{"formula": "Sc3IrZn", "sg": "Cmcm", "xc": "r2SCAN", "unit cell volume (Z = 4) [Å³]": 383.4}
{"formula": "MoRu3Si2", "sg": "P4/mmm, tetragonal", "xc": "HSE06", "conventional cell volume (Z = 1) [Å³]": 77.07}
{"formula": "BePb2Sn3Te6", "sg": "C2/m, monoclinic", "xc": "PBEsol", "unit cell volume (Z = 2) [Å³]": 719.8}
{"formula": "PtSi", "sg": "P4/nmm, tetragonal", "xc": "PBE", "volume of the unit cell (4 atoms) [Å³]": 59.23}
{"formula": "ZnCd4S2Te3", "sg": "R3m, rhombohedral", "xc": "PBEsol", "conventional cell volume (hexagonal axes, 30 atoms) [Å³]": 869.7}
{"formula": "β-Nb2C", "xc": "PBEsol", "unit cell volume (9 atoms) [Å³]": 123.8}
{"formula": "BaSr3Mg2P4", "sg": "Cm, monoclinic", "xc": "PBEsol", "cell volume V (20 atoms) [Å³]": 540.0}
{"formula": "Mg2TlAlI8", "sg": "Cmmm, orthorhombic", "xc": "PBEsol", "volume of the unit cell [Å³]": 880.2, "number of atoms in the cell": 24}
{"formula": "Nb2RhTe6", "sg": "C2/m, monoclinic", "xc": "r²SCAN+rVV10", "cell volume V (18 atoms) [Å³]": 476.3}
{"formula": "HfMoO5", "sg": "I4mm, tetragonal", "xc": "PET-OMat-S (machine-learned potential)", "unit cell volume [Å³]": 271.2, "number of formula units Z": 2}
{"formula": "Hf3Zr5Au8In4", "sg": "Amm2, orthorhombic", "xc": "MACE-MPA-0 (machine-learned potential)", "unit-cell volume [Å³]": 826.8, "number of formula units Z": 2, "volume per atom [Å³]": 20.67}
{"formula": "ZrAs2O5", "sg": "C2/c", "xc": "r²SCAN+rVV10", "unit cell volume (32 atoms) [Å³]": 427.8, "volume per atom [Å³]": 13.37}